First-principles data

Q: What does DFT-r2SCAN give for Pd₂SnSi in No. 26?
A: The theoretical band gap with SOC is 0.00 eV.

Q: What does r2SCAN+rVV10 give for PmP₂O₆Br in No. 12 (remark: 4f moments left out)?
A: The magnetic moment is 0.00 Bohr magnetons per atom.

Task: estimate the r2SCAN+rVV10 result for Ba₂PtSb₃ in No. 69.
Answer: N(E_F) including spin-orbit coupling 0.46 per eV per atom

Task: estimate the DFT-r2SCAN result for Ca₂NAt in No. 194.
Answer: effective mass of electrons 0.26 m_0

Task: estimate the rSCAN result for CsRbHfF4Br2 in Cm (1 + 1 superlattice) (remark: doubtful: it includes the strain energy of another functional's geometry).
Answer: formation energy from the elements -3.11 eV per atom

Task: estimate the DFT-r2SCAN result for HfTi₃Cu₂ in No. 99.
Answer: average interband ε₂ between 800 and 2500 nm 42

Task: estimate the TM result for Ta substituting for Ti in Fe2TiO5 in C2/c (1 in 4) (remark: doubtful: it includes the strain energy of another functional's geometry).
Answer: substitution energy E_sub 0.58 eV

Q: What does DFT-r2SCAN give for RhPt₂Zn₃ in No. 123?
A: The bulk modulus is 199 GPa.

Task: estimate the DFT-r2SCAN result for Cu₂FeSiS₄ in No. 121.
Answer: sulfur 3p band centre (filled states only, valence band top at zero) -4.29 eV

Task: estimate the DFT-r2SCAN result for TaMoSi in Ima2.
Answer: density ρ 11.08 g/cm^3, mean distance to the closest neighbouring atom 2.559 Å, lattice constant a 5.012 Å, cell parameter along the b axis 6.044 Å, c lattice constant 6.037 Å and mean distance between the tantalum site and the 15 closest atoms 2.969 Å

Q: What does DFT-r2SCAN give for Ni₃Cu in No. 187?
A: The G-modulus is 79.5 GPa, the tensile modulus is 210 GPa, the Poisson's ratio σ is 0.32, the density ρ is 9.24 g/cm^3, the bulk modulus (K) is 197 GPa and the universal anisotropic index is 0.41.

Task: estimate the r2SCAN+rVV10 result for C₁₆H₁₃N₃S in No. 2.
Answer: bulk modulus divided by modulus of rigidity 2.60, speed of longitudinal sound waves 3.74 km/s, transverse speed of sound 1.89 km/s, mean sound velocity v_m 2.12 km/s, characteristic Debye temperature Θ 294 K and κ_L,min 0.91 W/mK

Task: estimate the DFT-HSE06 result for Y₂NiPdO₆ in No. 12.
Answer: theoretical E_g^dir 2.93 eV

Q: What does HISS give for InAuAs₂ in No. 12?
A: The electronic DOS in a window of about ±0.2 eV centered on the Fermi energy is 0.185 states/eV per atom and the Fermi-surface average of v_F is 10.59 10⁵ m/s.

Task: estimate the DFT-HSE06 result for CrSbS in P213.
Answer: theoretical band gap 1.12 eV

Task: estimate the DFT-r2SCAN result for a neutral Ti vacancy defect in Sc₅TiN₆ in No. 12 (Ti-rich).
Answer: formation energy without structural relaxation 8.87 eV

Q: What does r2SCAN+rVV10 give for NaLi₃Mg₂Cd₂Bi₄ in No. 111?
A: The magnetic moment is 0.00 Bohr magnetons per atom.

Q: What does DFT-r2SCAN give for RbNaNpF₆ in No. 163?
A: The formation energy from the elements is -3.56 eV per atom.

Q: What does r2SCAN+rVV10 give for Sr2SnS4 in Ama2?
A: The centroid of the Sr-projected phonon DOS is 104 1/cm, the centroid of the Sn-projected phonon DOS is 151 1/cm and the centroid of the S-projected phonon DOS is 221 1/cm.

Q: What does DFT-r2SCAN give for CaCuMg₁₄O₁₆ in No. 123?
A: The bulk modulus is 162 GPa.

Task: estimate the r2SCAN+rVV10 and r2SCAN result for BaY₂S₄ in No. 62.
Answer: electron–LO-phonon coupling constant α_e 1.58, binding energy of the electron polaron 61 meV, electron polaron effective mass 0.72 m_0, hole Fröhlich coupling constant 2.23, binding energy of the hole polaron 88 meV and h⁺ polaron eff. mass 1.8 m_0

Task: estimate the DFT-r2SCAN result for the (001) Y₇ZnIn₈Te₁₆ surface in No. 8.
Answer: surface energy σ 0.14 J m-2

Task: estimate the DFT-r2SCAN result for BiSeO in No. 139 ([001] axis strained uniaxially by +2%).
Answer: min. optical phonon freq. at Γ (imag. as negative) 50.97 1/cm

Q: What does DFT-r2SCAN give for a neutral Cr vacancy defect in barite-type barium chromate (Cr-rich)?
A: The Δμ_tot is 0.0 μ_B.

Task: estimate the DFT-r2SCAN result for La5Ni2As in I4/mcm.
Answer: bulk modulus 51 GPa

Q: What does DFT-r2SCAN give for PdAgZn₂ in No. 123?
A: The wavelength of the dip in reflectivity is 400 nm and the R at the reflectance dip is 29 %.

Task: estimate the r2SCAN+rVV10 result for Sn₂Sb₂Te₅ in No. 164.
Answer: average on-site IFC (Sn) 47 N/m, average on-site IFC (Sb) 60 N/m and average on-site IFC (Te) 62 N/m

Q: What does r2SCAN+rVV10 give for P6₃/mmc MoSe₂(0001) with a Pnma TiSi(110) overlayer (remark: this method failed a lab check: work of separation)?
A: The separation work is 0.64 J m-2.

Q: What does DFT-r2SCAN give for Mg3ZnTe4 in P-43m (+4.5% biaxial strain in the (111) plane)?
A: The static dielectric constant is 8.8.

Task: estimate the r2SCAN+rVV10 shifted to the HSE06 gap result for Mn(SeO₄)₂ in No. 12.
Answer: long-wavelength refractive index 2.02, high-frequency dielectric constant 4.08, real part of the complex refractive index at 589 nm 2.11, static electronic birefringence 0.359, Δn(589 nm) 0.411 and V-number 14

Task: estimate the DFT-r2SCAN result for Mg₃Rh₅Si₆ in No. 59.
Answer: density of states at the Fermi level 0.23 per eV per atom

Q: What does DFT-r2SCAN give for Ti2CrB6 in P6/mmm?
A: The average volume of titanium atoms by Bader partitioning is 8.2 Å3, the average volume of chromium atoms by Bader partitioning is 8.8 Å3 and the average volume of boron atoms by Bader partitioning is 8.2 Å3.